formula	symmetry	system	lab value	theory	remark	result
Zr₄RhCu	Cmmm	-	-	r²SCAN	-	formation energy -0.36 eV per atom
Zr₅AgGe₃	P6₃/mcm	-	-	r²SCAN	-	formation energy -0.68 eV per atom
Mg₂YSbO₆	R3	+3.6% shear strain between [0001] and [1-100]	-	HSE	-	electron effective mass 0.43 electron masses
La3Co2In3	P-62m	-	-	r²SCAN	With all its spins parallel, the crystal lies 35 meV per spin above this order in r2SCAN, which is far more than in the model. So its spins don't follow the model, and none of these values can be relied on	mean spins with what they induce (Co) 1.23 μB
Y₃ZnAl₂	P4/mmm	on the lattice of Sc3ZnAl2	-	HSE	-	density of states within about 0.2 eV of the Fermi level 0.311 states/eV per atom
Pt₅CdAs	P4/mmm	-	-	r²SCAN	-	electrons per atom (filled shells, Pt 5d) 9.0; band centre from the Fermi level (filled shells, Pt 5d) -2.98 eV; electrons per atom (filled shells, Cd 4d) 10; band centre from the Fermi level (filled shells, Cd 4d) -8.57 eV; electrons per atom (filled shells, As 4s) 1.6; band centre from the Fermi level (filled shells, As 4s) -12.63 eV
Ge3Se4	C2/m	-	-	r²SCAN	-	bulk modulus 51 GPa
Tl3Cu2Cl4F2	I4/mmm	-	-	r²SCAN	-	volume 23.6 Å³ per atom
Mg₃Mn₂O₈	Cmce	-	-	r2SCAN+U shifted to the HSE06 gap	-	computed onset above band gap 0.17 eV; onset of direct absorption at 10 per μm 3.17 eV; direct absorption at 589 nm 0.00 per μm; efficiency of an ideal solar cell 0.5 μm thick by direct absorption 5.5 %
BaMg₂Bi₂(0001) covered by VN(100)	-	-	-	r2SCAN+rVV10	-	shortest distance across 2.11 Å; interface dipole 0.0826 eV
CaNiSn	P4/nmm	-	-	r²SCAN	-	lowest optical phonon at the zone centre (negative if imaginary) 29.78 cm⁻¹
Y₂ZnSi₂	C2/m	-	-	r²SCAN	-	interband ε2 (0.5 eV) 51; interband ε2 (0.75 eV) 32; interband ε2 (1 eV) 14; interband ε2 (1.25 eV) 14; interband ε2 (1.5 eV) 13; interband ε2 (2 eV) 16
Sr₃Ni₄Cu₄	I-43m	-	-	r²SCAN	-	elastic constant (C11) 127 GPa; elastic constant (C12) 49.4 GPa; elastic constant (C44) 32.4 GPa
B₇NP₆	I-4m2	-1.2% uniaxial strain along [001]	-	GFN1-xTB (tight binding)	-	computed smallest direct gap 2.103 eV
interface of InₓAl₁₋ₓN (x = 0.125) with AlN grown on GaN(0001)	-	-	-	HSE06+SOC	-	electron barrier from the first layer into the second 0.763 eV; computed first layer's gap 4.34 eV; computed second layer's gap 5.08 eV
Na₂Fe(AsO₄)(CO₃)	P2₁/m	-	-	r2SCAN+U	-	electron density of states mass 12 m_e; effective density of conduction states at 300 K 1.1e+21 per cm³; distance to the next conduction band of its spin 0.02 eV; hole density of states mass 17 m_e; effective density of valence states at 300 K 1.7e+21 per cm³; distance to the next valence band of its spin 0.00 eV
α-elemental tin	-	-	bulk modulus 42.6 GPa (α (diamond cubic))	OFR2	-	bulk modulus 30 GPa
rock salt indium monophosphide	Fm-3m	-	InP (F-43m): formation enthalpy -88.7 kJ/mol (298 K)	r²SCAN	-	formation energy -0.10 eV per atom
Tl2BaSe2	R-3m	-	-	r2SCAN shifted to the HSE06 gap+SOC	-	refractive index at long wavelengths 2.85; electronic permittivity 8.11; refractive index at 589 nm 3.39; birefringence at long wavelengths 0.079; birefringence at 589 nm 0.110; onset of direct absorption at 1 per μm 2.09 eV
Sr₄ZnAl	P4/mmm	-	-	r²SCAN	-	energy above hull 38 meV/atom; cohesive energy 2.16 eV/atom; density 3.21 g/cm³
Cr2FeGaN	P4/mmm	-	-	PET-OMat-S (machine-learned potential)	-	volume 11.0 Å³ per atom
Ni₁₄ZnAl	Amm2	-	-	r²SCAN	-	plasma frequency 4.94 eV; rms Fermi velocity 3.18 ×10⁵ m/s; resistivity times mean free path 8.53 ×10⁻¹⁶ Ω m²; lowest plasma frequency 4.53 eV; highest plasma frequency 5.32 eV; resistivity times mean free path along best axis 6.57 ×10⁻¹⁶ Ω m²
NpTa3O10	Fddd	-	-	r²SCAN	-	volume 13.6 Å³ per atom
ScNi₃Al₉	R32	-	-	r²SCAN	-	formation energy -0.54 eV per atom
H₄MnO₂Br₂	C2/m	v_{H}×, 36-atom cell	-	HSE	not the ground state; doubtful	computed widest gap near the Fermi level 2.044 eV
Ca₂Y₂In₃	R-3m	-	-	r²SCAN	-	reflectance (450 nm) 47 %; reflectance (550 nm) 50 %; reflectance (633 nm) 55 %; reflectance (650 nm) 55 %
Ir₂Cd₃H₁₂	P1	-	-	r²SCAN	-	nearest neighbours (Ir–H) 1.65 Å; nearest neighbours (Cd–H) 2.09 Å
ordered BaGa₁.₅Al₀.₅	Fmmm	-	-	r²SCAN	-	interband ε2 (0.5 eV) 27; interband ε2 (0.75 eV) 22; interband ε2 (1 eV) 27; interband ε2 (1.25 eV) 24; interband ε2 (1.5 eV) 13; interband ε2 (2 eV) 4.8
hexagonal lithium aluminum hydroxide chloride	-	-	-	HSE	-	electronic permittivity 2.33; refractive index 1.53; birefringence 0.045; reflectance below the gap 0.043; electronic polarisability 11.6 Å³ per formula unit
Cu₂CdSiTe₄	Ama2	-	-	PET-OMat-S+D3(BJ) (machine-learned potential)	-	shear modulus (Hill average) 19.59 GPa; Young's modulus (Hill average) 52.43 GPa; highest zone-centre vibration of the computed cell 345.7 cm⁻¹; energy relative to the I-42m order 28.57 meV/atom; Poisson's ratio (Hill average) 0.338; longitudinal speed of sound in a polycrystal 3.687 km/s
In₄PbBi₃	I4/mcm	-	-	r2SCAN+rVV10	-	bulk modulus 46 GPa
RhPtNiAl₃	P3m1	-	-	r²SCAN	-	computed band gap 0.00 eV